Compound, Space group, Functional, Result
Ag2FeO3, C2/m, r2SCAN+U, unit-cell volume 313.2 Å³; number of atoms in the cell 24
tetragonal NiHf₂, #140, DFT-PBEsol, unit-cell volume 206.2 Å³; number of formula units Z 4
tetragonal SnSi₂, #119, DFT-r2SCAN, unit-cell volume (12 atoms) 295.5 Å³
antifluorite Mg2Ge, Fm-3m, DFT-PBEsol, unit-cell volume (12 atoms) 257.2 Å³
monoclinic Al₃GaN₃P, #8, DFT-PBEsol, unit-cell volume (16 atoms) 205.8 Å³
orthorhombic ScHfAs, #25, TPSS, unit-cell volume 115.5 Å³; number of formula units Z 2; volume per atom 19.24 Å³
tetragonal Co₆TiTaSc₄, #139, DFT-PBEsol, unit-cell volume (24 atoms) 342.0 Å³; volume per atom 14.25 Å³
cubic CuFe₃, #221, DFT (LDA), unit-cell volume (Z = 1) 41.67 Å³; volume per atom 10.42 Å³
cubic FeTa, #221, DFT-PBEsol, unit-cell volume 27.95 Å³; number of formula units Z 1
rhombohedral ordered Cd₀.₅Zn₀.₅Te, #160, bond-order (force field), "unit-cell volume (hexagonal axes, 12 atoms) 368.1 Å³; volume per atom 30.67 Å³"
hcp Hf, -, AM05, unit-cell volume (2 atoms) 43.11 Å³
tetragonal Zn₂Pt₉Sb, #123, DFT-r2SCAN, unit-cell volume (12 atoms) 184.3 Å³
orthorhombic NiCoFe, #44, PET-OMat-S (machine-learned potential), unit-cell volume (Z = 2) 62.75 Å³; volume per atom 10.46 Å³
orthorhombic SnBaS₃, #62, DFT-r2SCAN, unit-cell volume 497.8 Å³; number of formula units Z 4
rhombohedral Al₄InAs₄Sb, #160, PET-MAD-S 1.6+D3(BJ) (machine-learned potential), unit-cell volume (hexagonal axes) 746.3 Å³; number of formula units Z 3; volume per atom 24.88 Å³
hexagonal Ga₃RuSc₃Ge₂, #189, LAK, unit-cell volume 161.0 Å³; number of formula units Z 1; volume per atom 17.88 Å³